Computed values

r²SCAN+SOC predicts that hole transport in tetragonal Cs2PdI2Br4 (space group I4/mmm, #139) (remark: The undoped crystal's own electrons and holes change the coefficient by 10 μV/K or more up to 10¹⁹ per cm³ at 600 K and up to 10²⁰ at 900 K, and the second set's often at heavier doping and lower temperature too. Those values, of which some even have their sign reversed, hang on the gap, and on giving electrons and holes the same relaxation time. r2SCAN usually makes a gap too narrow. HSE06 gives these bands a gap of 1.02 eV) has a Seebeck coefficient S at T = 900 K and doping concentration 1e+18 cm⁻³ of -306 μV/K, a Seebeck coefficient S at T = 900 K and doping concentration 1e+19 cm⁻³ of -207 μV/K, a Seebeck coefficient S at T = 900 K and doping concentration 1e+20 cm⁻³ of 262 μV/K and a Seebeck coefficient S at T = 900 K and doping concentration 1e+21 cm⁻³ of 138 μV/K. r²SCAN+SOC predicts that holes in Mg6ZrS8 (space group Fm-3m) has a Seebeck coefficient S at T = 900 K and doping concentration 1e+18 cm⁻³ of 779 μV/K, a Seebeck coefficient S at T = 900 K and doping concentration 1e+19 cm⁻³ of 581 μV/K, a Seebeck coefficient S at T = 900 K and doping concentration 1e+20 cm⁻³ of 383 μV/K and a Seebeck coefficient S at T = 900 K and doping concentration 1e+21 cm⁻³ of 190 μV/K.